Computed values

HfTiVTe6 (space group P3m1), +1.6% biaxial strain in the (0001) plane | r2SCAN+D3(BJ) | average DOS within approximately ±0.2 eV of the Fermi level 0.521 states/eV per atom | spin polarization P close to the Fermi level 45.45 % | largest single-site spin moment (m<sub>max</sub>) 1.776 μB | E(ε) − E(0) 3.119 meV per atom | average in-plane stress (tensile positive) 1.166 GPa